formula, symmetry, functional, remark, net magnetic moment per formula unit [μB]
cubic CrIr3, "Pm-3m, no. 221", PBEsol+SOC, -, 1.14
orthorhombic TiCl3, "Cmcm, no. 63", PBE, -, 0.00
orthorhombic ScHf2Co4Ge4, "Immm, no. 71", r²SCAN, -, 0.00
orthorhombic CsY2F7, "Cmmm, no. 65", r²SCAN, -, 0.00
tetragonal SmOF, "P4/nmm, no. 129", HSE06, other calculations of this phase find no net moment, 5.00
tetragonal EuSnO2Cl2, "P4mm, no. 99", PBEsol, another spin order may be lower, 6.38
orthorhombic LaB3O6, "Pca21, no. 29", r²SCAN, -, 0.00
monoclinic PtNi5, "C2/m, no. 12", PBEsol, -, 3.60
Sr2Co2O5, Ima2, BLYP, -, 1.01
orthorhombic Y2Ni3Ge4, "Cmce, no. 64", PBE, -, 0.00
orthorhombic TlCuThSeS2, "Cmcm, no. 63", r²SCAN, -, 0.00
Li3PS4, I41, r²SCAN, -, 0.00
2H-VS2, -, BEEF-vdW, other calculations of this phase find no net moment, 0.95
hexagonal Nb2Fe3Co, "P63/mmc, no. 194", GAM, -, 9.01
monoclinic MnFe2CoB4, "Pm, no. 6", PBE, -, 4.30
rhombohedral SrNi4O8, "R-3m, no. 166", r²SCAN, -, 0.00
tetragonal K3Ta(O2)4, "I-42m, no. 121", r2SCAN+rVV10, -, 0.00
cubic Ba4Pd3, "I-43d, no. 220", r²SCAN, -, 0.00
monoclinic TlSbTeSe, "Cm, no. 8", r2SCAN+rVV10, -, 0.00
orthorhombic Si2Te, "Cmcm, no. 63", r2SCAN+D4, -, 0.00
Ba4BiSbN, I4mm, r2SCAN+rVV10, -, 0.72
orthorhombic LiCN, "Pnma, no. 62", r2SCAN+rVV10, -, 0.00
monoclinic LiBa2Fe2N3, "C2/c, no. 15", r²SCAN, -, 0.00
tetragonal SrCoSi, "P4/nmm, no. 129", r²SCAN, -, 0.00
tetragonal Fe3IrAl4, "P4/mmm, no. 123", PBEsol, another spin order may be lower, 1.77
tetragonal UNiGa5, "P4/mmm, no. 123", PBEsol, not the ground state; doubtful, 0.86
YNi5, P6/mmm, LDA, -, 1.43
Fe4SbP, P4mm, PBE, -, 0.01
monoclinic AgOF, "P21/c, no. 14", r2SCAN+D4, -, 0.00
HfZrCrN3, P3m1, AM05, not the ground state, 1.87
monoclinic Mg2SeS3, "P21, no. 4", r2SCAN+rVV10, -, 0.00
trigonal Cs3ScNb2O8, "P-3m1, no. 164", r²SCAN, -, 0.00